crystal & space group & method & result \\
\hline
Ba2Mg5Zn5 & Pmmm & r²SCAN & intraband plasma frequency Ω$_{p}$ 4.5 eV; ⟨v_F²⟩^(1/2) 0.60 ×10⁶ m/s; D(E$_{F}$) including both spins 0.53 per eV per atom; electron–phonon mass-enhancement parameter λ 0.48; electron–phonon transport coupling constant λ$_{tr}$ 0.47; phonon energy ħω where cumulative λ$_{tr}$(ω) reaches λ$_{tr}$/2 10 meV \\
Y3Cu4Ge4 & Immm & r²SCAN & Drude plasma frequency in the a direction 3.9 eV; ω$_{p}$ (E ∥ b) 3.0 eV; ω$_{p}$ (E ∥ c) 2.5 eV \\
Bi$_{3}$Sc$_{4}$Se & #65 & r²SCAN & intraband plasma frequency Ω$_{p}$ 3.2 eV; ⟨v_F²⟩^(1/2) 0.54 ×10⁶ m/s; D(E$_{F}$) including both spins 0.34 per eV per atom; electron–phonon mass-enhancement parameter λ 0.24; electron–phonon transport coupling constant λ$_{tr}$ 0.30; phonon energy ħω where cumulative λ$_{tr}$(ω) reaches λ$_{tr}$/2 18 meV \\
Ga$_{2}$Hf$_{6}$Ni & #189 & PBEsol + spin-orbit coupling & intraband plasma frequency Ω$_{p}$ 3.8 eV; ⟨v_F²⟩^(1/2) 0.34 ×10⁶ m/s; electron–phonon coupling-weighted log-average phonon energy ħω_log 8.9 meV; Allen–Dynes root-mean-square phonon frequency ω$_{2}$ 12 meV; product λ⟨ω²⟩ of electron-phonon coupling strength and mean-square phonon energy 100 meV²; phonon energy at which the cumulative electron-phonon coupling λ(ω) reaches half its total 8.5 meV \\
B1 thorium monoarsenide & - & PBEsol + spin-orbit coupling & intraband plasma frequency Ω$_{p}$ 5.3 eV; ⟨v_F²⟩^(1/2) 0.63 ×10⁶ m/s; electron–phonon coupling-weighted log-average phonon energy ħω_log 13 meV; Allen–Dynes root-mean-square phonon frequency ω$_{2}$ 15 meV; product λ⟨ω²⟩ of electron-phonon coupling strength and mean-square phonon energy 73 meV²; phonon energy at which the cumulative electron-phonon coupling λ(ω) reaches half its total 12 meV \\